Mn2Nb Laves phase(11-20) | DFT (r2SCAN) | γ_surf: 2.18 J/m²
Sr2SiTe2Se2 (P21/m) | r2SCAN+rVV10 | b-axis hole effective mass: 0.28 m_e | valence-band hole effective mass at an angle of 7° to c: 0.84 m_e | hole effective mass at 7° from the normal to the bc plane: 0.95 m_e
Ge4SiS6 (Cc) | r2SCAN and r2SCAN+rVV10 (remark: signs depend on the cell's orientation) | r13: -0.87 pm/V | r11: 0.82 pm/V | r62: -0.68 pm/V | r23: 0.47 pm/V
SrYAuSe2S (Cmcm) | DFT (r2SCAN) | electron effective mass along [100]: 0.33 m_e | electron effective mass along [010]: 0.35 m_e | electron mass parallel to the c-axis: 0.42 m_e
orthorhombic MoP2(010) with a cubic NbN(100) overlayer | r2SCAN+rVV10 | work of interfacial separation: 1.51 J/m² | minimum distance across the interface d_min: 2.58 Å | work function of NbN minus that of MoP2: -1.65 eV
Ni5Sc (P63mc) | DFT (r2SCAN) | bulk modulus K: 172 GPa
Sc3B4 (Immm) | DFT (r2SCAN) | ρλ along the worst axis: 23.8 ×10⁻¹⁶ Ω m² | transport spin polarization Pt: 21 %
W(110)/Ta-terminated TaN(0001) (tungsten carbide structure) interface | r2SCAN+rVV10 | work of separation (WoS): 6.88 J/m² | work of adhesion (capped at twice the metal surface energy): 6.88 J/m² | wetting angle θ: 41 degrees | interfacial distance: 2.38 Å
Pt3NiW (C2/c) | DFT (r2SCAN) | stiffness coefficient c44: 89.6 GPa | stiffness coefficient c55: 113 GPa | stiffness coefficient c66: 119 GPa | stiffness coefficient c15: 33.7 GPa | stiffness coefficient c25: -49.0 GPa | stiffness coefficient c35: 4.2 GPa
Mn2AsO6 (P42/mnm) | r2SCAN+U | Mn 3d partial density of states at the Fermi level per eV per Mn atom: 0.36 | As 4s partial density of states at the Fermi level per eV per As atom: 0.009 | As 4p partial density of states at the Fermi level per eV per As atom: 0.020 | O 2p partial density of states at the Fermi level per eV per O atom: 0.083
TiZr3S8 (R-3m) | DFT (PBEsol) | highest Gamma-point phonon wavenumber of the calculated cell: 339.8 1/cm
Ga2RuCoLa (I-4m2) | DFT (r2SCAN) | EFG tensor eigenvalue Vzz for Ga: -4.19 ×10²¹ V/m² | asymmetry parameter of the electric field gradient at Ga: 0.70 | magnitude of the Ga quadrupole coupling constant: 17.3 MHz | highest nuclear quadrupole resonance frequency of gallium: 9.34 MHz
SrLu2O4 (Pnma), F on O's site, site 4c at 0.48 0.25 0.28 | hybrid DFT (HSE06) | charge-state transition level (0/1+) referenced to the VBM: 5.27 eV | charge-state transition level (0/1+) under the CBM: 0.03 eV
SrBa3N2F2 (Cm), electron transport | HSE06+SOC | maximum S²σ/τ at 300 K: 11 ×10¹⁰ W/(m K² s) | maximum S²σ/τ at 600 K: 29 ×10¹⁰ W/(m K² s) | maximum S²σ/τ at 900 K: 48 ×10¹⁰ W/(m K² s)
CrMg2Y3S8 (R-3m) | DFT (r2SCAN) | Weiss temperature θW: -20 K
amorphous As37Te35Se28 | r2SCAN+rVV10 (remark: a learned potential made the glass) | mass density (ρ): 4.998 g cm⁻³ | Young's modulus: 17.957 GPa | average atomic coordination: 2.410 | average bond length d_avg: 2.561 Å | formation energy E_f: 0.047 eV/atom
Pd3RhSc4 (P4/mmm) | DFT (r2SCAN) | CIELAB lightness L*: 72 | a* coordinate in CIELAB color space: 2 | colour coordinate b*: 25 | CIELAB chroma C*: 25
Hf3Zr3FeAl2 (P-62m) | DFT (r2SCAN) | average QTAIM charge of Hf: 0.78 e | average QTAIM charge of Zr: 0.92 e | average QTAIM charge of Fe: -2.17 e | average QTAIM charge of Al: -1.46 e
Al3GdPb2O8 (Pn-3m) | r2SCAN and HSE06 | ωLO,max: 953 1/cm
SnGe3O6 (R3) | hybrid DFT (HSE06) | theoretical Eg^dir: 4.226 eV | directionally averaged hole effective mass (harmonic mean): 0.766 m_e
RbBaBr3 (R3c) | r2SCAN+rVV10 | calculated density: 3.53 g cm⁻³ | energy relative to competing phases: 84 meV per atom | E_coh per atom: 3.75 eV/atom
Sr5BaTe6 (C2/m) | r2SCAN+rVV10 | bulk modulus K: 36 GPa
InAuS (P21/c) | DFT (r2SCAN) | theoretical direct gap Eg,dir with spin-orbit coupling included: 1.27 eV
W2ScAgO8 (C2/c), for T = 300 K | DFT (r2SCAN) | cutoff frequency for 50% of the phonon heat transport in 100 nm grains: 62 1/cm | cutoff frequency for 90% of the phonon heat transport in 100 nm grains: 326 1/cm
CuPd6Co2 (P-6m2) | DFT (r2SCAN) | plasma frequency: 5.52 eV | vF,rms: 4.47 ×10⁵ m/s | ρ0 × λ: 8.31 ×10⁻¹⁶ Ω m² | lowest Drude plasma frequency: 2.50 eV | maximum plasma energy ħω_p: 6.52 eV | product of resistivity and electron mean free path along the most favourable axis: 5.93 ×10⁻¹⁶ Ω m²
Nb2Mg3O8 (Cmce), fluorine on the oxygen site, Wyckoff position 16g (0.24, 0.12, 0.49) | r2SCAN with HSE06 band edges (remark: further charges may be stable) | unpaired-spin count for q = +1: 0.00 | unpaired-spin count for q = 0: 1 | unpaired-spin count for q = -1: 0.00
Gd0.75Y1.25Ti2O7 (Fd-3m), random mixed crystal | DFT (r2SCAN) | mean abs. μ_spin in Gd spheres: 6.83 Bohr magnetons
Hf5CuSb3 (P63/mcm) | DFT (r2SCAN) | interband ε2 averaged over 800–2500 nm: 37
Zn3MgS4 (P-43m), temperature: 300 | r2SCAN+rVV10 | r2SCAN BTE lattice thermal conductivity along c at 300 K: 20.84 W/m-K
BeHoKF6 (P21/m) | DFT (r2SCAN) (remark: 4f levels left out) | energy above the hull (EAH): 0.0 meV per atom | calculated density: 4.67 g cm⁻³
PdFe3Ti4 (P4/mmm) | DFT (r2SCAN) | wavelength of the reflectance dip: 440 nm | dip reflectance: 46 %
Pd2SbTe3 (P-3), bismuth on the antimony site, 1 in every 6 substituted | DFT (PBEsol) | density of states N(E) averaged over approximately EF ± 0.4 eV: 0.461 states/eV per atom